{"formula": "MoCrPb2O8", "sg": "I-4m2, #119", "xc": "DFT-PBE", "remark": "doubtful", "cell volume V [Å³]": 408.6, "number of formula units Z": 2}
{"formula": "TiIrZn", "sg": "Pnma", "xc": "DFT-r2SCAN", "unit cell volume [Å³]": 176.9, "number of atoms in the cell": 12}
{"formula": "Mn2Rh3O8H", "sg": "P2_1/m, #11", "xc": "DFT-r2SCAN", "unit cell volume (Z = 2) [Å³]": 281.4, "volume per atom [Å³]": 10.05}
{"formula": "Li2PtAu", "sg": "Fm-3m", "xc": "r2SCAN+rVV10", "cell volume (16 atoms) [Å³]": 209.4}